Computed values

crystal  symmetry  theory  calculated direct band gap [eV]  calculated electronic band gap E_g with SOC included [eV]
YBiO2F2  P-4m2  r2SCAN  3.62  2.09
InHfF6  Fm-3m  HSE06  1.66  1.58